Simulation summary

| Formula | Symmetry | Method | Result |
|---|---|---|---|
| intermetallic VNi3Pt6 | P21/m, monoclinic | DFT (r2SCAN) | distance to the convex hull 33 meV atom⁻¹; cohesive energy per atom 5.53 eV/atom; electronic DOS g(EF) 0.84 per eV per atom; unrenormalised electronic heat capacity coefficient 19.8 mJ/(mol K²); ρ 16.75 g/cc; SOC-corrected formation energy -0.248 eV/atom |
| intermetallic ScCuZn | P-62m, hexagonal | DFT (r2SCAN) | distance to the convex hull 0.0 meV atom⁻¹; cohesive energy per atom 3.47 eV/atom; electronic DOS g(EF) 0.64 per eV per atom; unrenormalised electronic heat capacity coefficient 4.50 mJ/(mol K²); ρ 5.99 g/cc |